Computed values

We ran r²SCAN on the 119Sn Mössbauer resonance in Ag6Ga8Sn in R-3, no. 148 and found that its isomer shift against CaSnO3 or SnO2 (Sn) is 2.76 mm/s, its quadrupole splitting (Sn) is -1.43 mm/s, its field gradient Vzz (Sn) is 17.2 ×10²¹ V/m² and its field gradient's asymmetry (Sn) is 0.00. We ran r²SCAN on the 119Sn Mössbauer resonance in Mg6Zn5Sn in Immm, no. 71 and found that its isomer shift against CaSnO3 or SnO2 (Sn) is 2.18 mm/s, its quadrupole splitting (Sn) is 0.28 mm/s, its field gradient Vzz (Sn) is -3.06 ×10²¹ V/m² and its field gradient's asymmetry (Sn) is 0.81. We ran r²SCAN on the 119Sn Mössbauer spectrum of Ti6IrSn in Amm2 and found that its isomer shift against CaSnO3 or SnO2 (Sn) is 1.59 mm/s, its quadrupole splitting (Sn) is 0.29 mm/s, its field gradient Vzz (Sn) is -3.44 ×10²¹ V/m² and its field gradient's asymmetry (Sn) is 0.40. We ran r²SCAN on the 119Sn Mössbauer spectrum of MgAg7Ga2Sn2 in Cmmm and found that its isomer shift against CaSnO3 or SnO2 (Sn) is 2.24 mm/s, its quadrupole splitting (Sn) is 0.31 mm/s, its field gradient Vzz (Sn) is -3.65 ×10²¹ V/m² and its field gradient's asymmetry (Sn) is 0.28. We ran r2SCAN+rVV10 on the 119Sn Mössbauer resonance in chalcopyrite CdSnSb2 and found that its isomer shift against CaSnO3 or SnO2 (Sn) is 1.97 mm/s, its quadrupole splitting (Sn) is -0.03 mm/s, its field gradient Vzz (Sn) is 0.35 ×10²¹ V/m² and its field gradient's asymmetry (Sn) is 0.00. When the 119Sn Mössbauer spectrum of Ni14SnSb in P4/mmm is calculated with r²SCAN, the isomer shift against CaSnO3 or SnO2 (Sn) is 1.35 mm/s, the quadrupole splitting (Sn) is -0.17 mm/s, the field gradient Vzz (Sn) is 2.05 ×10²¹ V/m² and the field gradient's asymmetry (Sn) is 0.00. We ran r²SCAN on the 119Sn Mössbauer resonance in PrPtSn in P-62m, no. 189 and found that its isomer shift against CaSnO3 or SnO2 (Sn) is 1.76 mm/s, its quadrupole splitting (Sn) is -0.64 mm/s, its field gradient Vzz (Sn) is 7.70 ×10²¹ V/m² and its field gradient's asymmetry (Sn) is 0.22. When the 119Sn Mössbauer resonance in Y3Rh3InSn2 in Amm2, no. 38 is calculated with r²SCAN, the isomer shift against CaSnO3 or SnO2 (Sn) is 1.70 mm/s, the quadrupole splitting (Sn) is 0.43 mm/s, the field gradient Vzz (Sn) is -4.91 ×10²¹ V/m² and the field gradient's asymmetry (Sn) is 0.65. When the 119Sn Mössbauer resonance in Ba2SrSnSe4 in P2/m, no. 10 is calculated with r2SCAN+rVV10, the isomer shift against CaSnO3 or SnO2 (Sn) is 3.98 mm/s, the quadrupole splitting (Sn) is -0.03 mm/s, the field gradient Vzz (Sn) is 0.37 ×10²¹ V/m² and the field gradient's asymmetry (Sn) is 0.20. We ran r2SCAN+rVV10 on the 119Sn Mössbauer resonance in Fr2SnPo3 in C2/m, no. 12 and found that its isomer shift against CaSnO3 or SnO2 (Sn) is 1.96 mm/s, its quadrupole splitting (Sn) is 0.92 mm/s, its field gradient Vzz (Sn) is -10.3 ×10²¹ V/m² and its field gradient's asymmetry (Sn) is 0.72.